DFT results

| compound | space group | functional | result |
|---|---|---|---|
| CaP5 | P21/m | DFT-r2SCAN | cell volume V (Z = 2) 248.3 Å³ |
| NdNaP4O12 | P21/c | DFT-r2SCAN | unit cell volume 943.9 Å³; number of atoms in the cell 72 |